Computed values

[r2SCAN+U] Li2Mn(SO4)F2 (space group P-1, no. 2): cell volume V (Z = 2) = 213.0 Å³
[rMS-RPBEl] MgPb2Sn2Se5 (magnesium lead tin selenide) (space group R3m, no. 160): cell volume V (hexagonal axes) = 815.8 Å³, number of atoms in the cell = 30
[HSEsol] Be2GeSi7O18 (space group P1, no. 1): cell volume V = 333.2 Å³, number of formula units Z = 1
[PET-OMAD-S (machine-learned potential)] magnesium germanium nitride (MgGeN2) (space group I-42d, no. 122): cell volume V (16 atoms) = 188.5 Å³, volume per atom = 11.78 Å³
[r²SCAN] intermetallic YCd (space group Pm-3m, no. 221): cell volume V (2 atoms) = 52.12 Å³, volume per atom = 26.06 Å³
[rev-vdW-DF2] WMoS4 (tungsten molybdenum sulfide) (space group P-6m2, no. 187): cell volume V (6 atoms) = 107.3 Å³
[PET-OMat-S (machine-learned potential)] intermetallic CoNiAl2 (space group P2_1, no. 4): cell volume V (Z = 2) = 97.52 Å³
[PBEsol] Ti2RuFeO6 (space group R3): cell volume V (hexagonal axes) = 287.0 Å³, number of formula units Z = 3